YbPtGa (#62) by DFT-r2SCAN → mean Bader effective charge QB of Yb 1.45 e, mean Bader effective charge QB of Pt -1.65 e, mean Bader effective charge QB of Ga 0.20 e
Sr2RhIr3Ga4 (#115) by DFT-r2SCAN → Vzz at the Sr nucleus 0.56 ×10²¹ V/m², ηQ(Sr) 0.82, absolute value of eQV_zz/h at the strontium nucleus 4.12 MHz, position of the highest-frequency peak in the strontium NQR spectrum 0.648 MHz, Vzz at the Rh nucleus 8.21 ×10²¹ V/m², ηQ(Rh) 0.00
Rb3Ta2AsS11 (#9) by r²SCAN+D3 → E_f -1.00 eV per atom
Ca2AuSn (#225) by DFT-r2SCAN → wavelength of the dip in R(λ) 550 nm, R_min at the reflectivity dip 52 %